Computed values

Ge1 La1 Zn1 (I$\bar{4}$m2)
functional: HSE06
unit-cell volume (12 atoms): 279.2 Å³

In2Si (Fm-3m)
functional: SCAN
unit-cell volume: 299.8 Å³
number of atoms in the cell: 12

Ge1 Li1 Ni1 Zn1 (F$\bar{4}$3m)
functional: r2SCAN
unit-cell volume (Z = 4): 197.0 Å³

K1 La1 Nb2 O6 (P4/mmm)
functional: SevenNet-0 (machine-learned potential)
unit-cell volume (Z = 1): 136.6 Å³

H4SnNCl3 (R3)
functional: r2SCAN
unit-cell volume (hexagonal axes, Z = 3): 539.6 Å³

Al5 Ni2 Ti1 (I4/mmm)
functional: HSE06
unit-cell volume: 218.4 Å³
number of atoms in the cell: 16
volume per atom: 13.65 Å³

Cd3 Hg1 S8 Zn4 (R3m)
functional: r2SCAN
unit-cell volume (hexagonal axes, 48 atoms): 1079 Å³

Ba2GaSbO6 (Fm-3m)
functional: r2SCAN
unit-cell volume (Z = 4): 525.2 Å³

H1 In1 O5 Se1 (Pnma)
functional: r2SCAN
unit-cell volume: 415.7 Å³
number of atoms in the cell: 32
volume per atom: 12.99 Å³

ScHf2Rh4Zn (R-3m)
functional: r2SCAN
unit-cell volume (hexagonal axes): 384.3 Å³
number of formula units Z: 3

ScCdGa (P-6m2)
functional: BLYP
unit-cell volume: 63.23 Å³
number of formula units Z: 1

chalcopyrite copper gallium diselenide (I$\bar{4}$2d)
functional: PET-MAD-S 1.6+D3(BJ) (machine-learned potential)
unit-cell volume (16 atoms): 343.8 Å³
volume per atom: 21.49 Å³